compound & symmetry & system & functional & remark & result \\
\hline
CoZn15 & P-6m2 & - & r2SCAN meta-GGA & - & nearest neighbours (Co–Zn) 2.59 Å; nearest neighbours (Zn–Zn) 2.62 Å \\
Mn$_{2}$Ti$_{3}$GeO$_{12}$ & C2/m & - & r²SCAN+U & - & magnetic moment 0.00 μB/atom \\
Mo$_{2}$SiC & Imm2 & - & PET-MAD-S 1.6 (machine-learned potential) & - & bulk modulus 281 GPa \\
W$_{5}$Ge$_{3}$ & I4/mcm & - & r2SCAN meta-GGA & - & rms displacement along one axis at 0 K (W) 0.029 Å; rms displacement along one axis at 0 K (Ge) 0.036 Å \\
NbOF3 & P212121 & - & r2SCAN meta-GGA & - & elastic constant (C11) 50.7 GPa; elastic constant (C12) 21.9 GPa; elastic constant (C13) 11.5 GPa; elastic constant (C22) 76.8 GPa; elastic constant (C23) 27.7 GPa; elastic constant (C33) 73.8 GPa \\
NaSCN & Pnma & (0 1 1) face & r2SCAN meta-GGA & - & surface energy 0.13 J/m2 \\
orthorhombic MgSiN2 & Pna21 & at 6 GPa & DFT (PBEsol) & - & electron effective mass 0.37 m_e \\
SrVF$_{4}$ & C2/c & - & r²SCAN+U & - & largest spin moment within a sphere 2.24 μB \\
Ca$_{2}$LaSc & P4mm & - & r2SCAN meta-GGA & - & mean Bader basin volume (Ca) 25.5 Å³; mean Bader basin volume (La) 47.8 Å³; mean Bader basin volume (Sc) 47.4 Å³ \\
InP & - & carbon substituting for phosphorus paired with hydrogen at an interstitial site & HSE06 hybrid DFT & shallow levels aren't counted & only stable charge 0 e \\
CsAgNiCl$_{6}$ & P312 & - & r²SCAN+U+rVV10 & - & electron effective mass 13.00 m_e \\
Ag2CdSnSe2S2 & Fmm2 & holes & HSE06 + SOC & - & highest power factor over relaxation time (with a coefficient of at least 100 microvolt per K, 300 K) 7.8 ×10¹⁰ W/(m K² s) \\
Sr$_{2}$Mn$_{2}$O$_{5}$ & Cmmm & - & r²SCAN+U & - & energy above hull 66 meV/atom; density 5.22 g/cm³ \\
EuCuTeF & P4/nmm & (1 0 0) face, terminated by EuCuTeF over EuCuTeF & r2SCAN meta-GGA & - & outer atoms move out from slab middle (Eu) -0.23 Å; outer atoms move out from slab middle (Cu) -0.54 Å; outer atoms move out from slab middle (Te) 0.27 Å; outer atoms move out from slab middle (F) -0.06 Å \\
Ba$_{8}$NiAu$_{2}$Zn & P2/m & - & r2SCAN meta-GGA & - & magnetic moment 0.03 μB/atom \\
LiSrSnN & I4mm & - & r2SCAN meta-GGA & - & reflectance (450 nm) 37 %; reflectance (550 nm) 26 %; reflectance (633 nm) 43 %; reflectance (650 nm) 46 % \\
Sr$_{23}$Si$_{8}$TeO$_{40}$ & P2 & - & r2SCAN meta-GGA & - & volume 14.6 Å³/atom \\
Sr$_{2}$InTiS$_{5}$ & Cmc2$_{1}$ & - & HSE06 hybrid DFT & - & calculated least direct gap 2.52 eV \\
RbHgPdF$_{6}$ & C2 & - & HSE06 hybrid DFT & - & sizes of the largest moments within atomic spheres (Pd) 0.62 μB; sizes of the largest moments within atomic spheres (F) 0.11 μB \\
Y$_{5}$Sn$_{3}$P & P6$_{3}$/mcm & - & r2SCAN meta-GGA & - & interband ε2 (3 eV) 10; interband ε2 (5 eV) 8.8 \\
Ba$_{2}$CaAuO$_{6}$ & Fm-3m & - & r2SCAN meta-GGA & - & permittivity at 633 nm (ε1) 4.2; permittivity at 633 nm (ε2) 0.02 \\
CaMnF5 & C2/c & Mg substituting for Mn, 1 in 4 & vdW-DF2 & not the ground state & calculated widest gap near the Fermi level 0.971 eV; calculated gap between filled and empty levels 0.284 eV \\
MgO & - & silver substituting for magnesium, 1 in every 16 substituted & optB88-vdW & doubtful: it includes the strain energy of another functional's geometry & substitution energy 6.91 eV \\
C$_{14}$H$_{18}$N$_{2}$OS & P-1 & - & r²SCAN+rVV10 & - & electrons per atom (filled shells, N 2p) 3.5; band centre from the valence band top (filled shells, N 2p) -6.03 eV; electrons per atom (filled shells, S 3p) 4.4; band centre from the valence band top (filled shells, S 3p) -1.30 eV \\
Ti$_{2}$Au$_{8}$Al & Immm & - & r2SCAN meta-GGA & - & volume 17.2 Å³/atom \\
Cd$_{2}$HgZnS$_{4}$ & P-4m2 & - & Stillinger-Weber (force field) & - & bulk modulus 69 GPa \\
Y$_{3}$HfAl$_{8}$ & R3m & - & r2SCAN meta-GGA & metallic, and in good metals electrons carry most of the heat & bulk over shear modulus 1.22; longitudinal sound speed 6.47 km/s; transverse sound speed 4.05 km/s; mean sound speed 4.46 km/s; Debye temperature 494 K; minimum lattice thermal conductivity 1.1 W/(m K) \\
Sr$_{5}$Mn$_{5}$O$_{13}$ & P4/m & evaluated at temperature T = 600 K & r²SCAN+U & - & median free path (heat carriers) 12 nm; median speed (heat carriers) 3.5 km/s; median lifetime (heat carriers) 3.6 ps \\
In$_{2}$Nb$_{3}$Mo$_{3}$O$_{12}$ & Pmm2 & (1 0 0) face & r2SCAN meta-GGA & - & surface energy 0.10 J/m2 \\
RuIr$_{4}$ & I4/m & (1 0 0) face, thickness t = 9.0 Å & DFT (PBEsol) & - & calculated band gap 0.00 eV \\
12R-Rb$_{2}$LiFeF$_{6}$ & R-3m & - & r²SCAN+U & - & calculated least direct gap 3.50 eV \\
Mg$_{2}$InSbN$_{4}$ & Pmn2$_{1}$ & antisite indium on the magnesium sublattice & DD-RSH-CAM & - & transition level above valence band (+1/0) 2.67 eV; transition level below conduction band (+1/0) 0.03 eV \\